Computed values

C₄H₁₂N₂O₈SeU in C2/m was studied in r²SCAN+rVV10, where its energy above hull equals 354 meV/atom, its cohesive energy equals 4.33 eV/atom, its density equals 2.99 g/cm³ and its formation energy with spin-orbit coupling equals -0.766 eV/atom.
VAt₂ in P3̄m1 was studied in r²SCAN+rVV10, where its energy above hull equals 0.0 meV/atom, its density equals 7.47 g/cm³ and its formation energy with spin-orbit coupling equals -0.437 eV/atom.
EuGeSbO₆ in P312 was studied in r2SCAN, where its energy above hull equals 0.0 meV/atom, its cohesive energy equals 5.01 eV/atom, its density equals 6.50 g/cm³ and its formation energy with spin-orbit coupling equals -2.166 eV/atom.
Within r²SCAN+rVV10, RbKPu2Cl8 in P2/m is found to have an energy above hull of 102 meV/atom, a cohesive energy of 4.02 eV/atom, a density of 3.76 g/cm³ and a formation energy with spin-orbit coupling of -2.359 eV/atom.
Within r2SCAN, Na₅CaTaP₄ in Cc is found to have an energy above hull of 0.0 meV/atom, a cohesive energy of 3.42 eV/atom, a density of 2.89 g/cm³ and a formation energy with spin-orbit coupling of -0.790 eV/atom.
Tl₂CeSb₂S₆ in C2/m was studied in r²SCAN+rVV10, where its energy above hull equals 68 meV/atom, its cohesive energy equals 3.81 eV/atom, its density equals 5.33 g/cm³ and its formation energy with spin-orbit coupling equals -0.771 eV/atom.
Experiment gives Cu8GeS6 (Pmn21) a density of 5.28 g/cm³ (theoretical density from X-ray cell). Cu₈GeS₆ in Pmn2₁ was studied in r2SCAN, where its energy above hull equals 71 meV/atom, its cohesive energy equals 3.76 eV/atom and its density equals 5.40 g/cm³.
Within r²SCAN+U, CrNbO4 in Pbcn is found to have an energy above hull of 0.0 meV/atom and a density of 5.46 g/cm³.
Ca₂PtSb₂ in C2/m was studied in r²SCAN+rVV10, where its energy above hull equals 70 meV/atom, its cohesive energy equals 4.24 eV/atom, its density equals 6.82 g/cm³ and its formation energy with spin-orbit coupling equals -1.002 eV/atom.
Within r²SCAN+U+rVV10, Tl₂MnPdBr₆ in C2/m is found to have an energy above hull of 27 meV/atom, a density of 6.15 g/cm³ and a formation energy with spin-orbit coupling of -0.829 eV/atom.
Cu2ZnSiTe2S2 in C2 was studied in r2SCAN, where its energy above hull equals 54 meV/atom, its cohesive energy equals 3.46 eV/atom, its density equals 5.12 g/cm³ and its formation energy with spin-orbit coupling equals -0.405 eV/atom.
Within r2SCAN, SrTi(AsO4)2 in P-3 is found to have an energy above hull of 49 meV/atom, a cohesive energy of 5.15 eV/atom and a density of 4.24 g/cm³.